| Crystal | Symmetry | System | Functional | r2SCAN+rVV10 work of adhesion Wad with Al(001) [J m⁻²] | Ratio of work of adhesion to work of cohesion for the interface with Al(001) (DFT, r2SCAN+rVV10) |
|---|---|---|---|---|---|
| YCuGa₃ | #107 | partner: Al(001), face: (0 0 1) | r2SCAN+rVV10 | 2.72 | 1.11 |